Formula	Symmetry	System	Theory	Remark	Result
Mg2ScZn9	C2/m, monoclinic	neutral magnesium vacancy defect, 36-atom supercell, elemental reference states	r2SCAN+D3(BJ)	-	ΔE_f 1.55 eV
4Hc-TaSe2	P63mc	C substituting for Se (site 1 of 4), 1 in 24	PET-OMAD-S (machine-learned potential)	doubtful: it includes the strain energy of another functional's geometry	energy of substitution 2.78 eV